DFT results

PBE+U predicts that Cs<sub>2</sub>NaCrF<sub>6</sub> (Fm-3m) has a conventional cell volume of 694.5 Å³ and a number of formula units Z of 4.

r2SCAN+rVV10 gives CuSnOF7 (P1) a unit cell volume of 484.8 Å³ and a number of formula units Z of 4.

r2SCAN meta-GGA predicts that CuAl<sub>4</sub> (I4/mmm) has a unit cell volume (10 atoms) of 148.1 Å³.

r2SCAN meta-GGA predicts that Sc2ZrCu4Ge4 (Immm) has a volume of the unit cell of 345.0 Å³ and a number of atoms in the cell of 22.

PET-MAD-S 1.6 (machine-learned potential) gives LaIr (Cmcm) a volume of the conventional unit cell of 188.9 Å³, a number of atoms in the cell of 8 and a volume per atom of 23.61 Å³.

r2SCAN+U gives BaPbMnTiO<sub>6</sub> (R3m) a cell volume (hexagonal axes) of 363.6 Å³ and a number of formula units Z of 3.

DFT-LDA gives Hg2GeSe4 (C2) a conventional cell volume (14 atoms) of 352.7 Å³ and a volume per atom of 25.19 Å³.

HSE06 hybrid DFT predicts that Zr<sub>6</sub>FeSe<sub>2</sub> (P-62m) has a unit-cell volume of 172.1 Å³, a number of atoms in the cell of 9 and a volume per atom of 19.12 Å³.